DFT results

At the LDA level, rhombohedral Ba1 Cd1 Ir2 (R-3m) shows a unit cell volume (hexagonal axes, Z = 3) of 298.9 Å³. According to r2SCAN+rVV10, orthorhombic Cu2 Rb1 Se2 Ta1 Te2 (Ama2) has a unit cell volume of 907.8 Å³ and a number of formula units Z of 4. At the PET-MAD-S 1.6 (machine-learned potential) level, hexagonal Al1 Pt1 Ti1 (P63/mmc) shows a unit cell volume of 91.29 Å³ and a number of atoms in the cell of 6. At the r²SCAN level, monoclinic Ag2 Au2 Ba1 Se8 Sn2 Sr1 (P2) shows a unit cell volume of 457.5 Å³ and a number of formula units Z of 1.